{"compound": "MgZrN2", "space_group": "R-3m", "method": "HSE", "average volume per atom [Å³/atom]": 11.4}